Ga4Al2SbAs5 (C2, no. 5) | PET-MAD-S 1.6 (machine-learned potential) (remark: doubtful: the cell and its end members may not have kept one structure) | energy of mixing from Ga2AlSb3 and Ga2AlAs3 in the F222 structure 14.98 meV/atom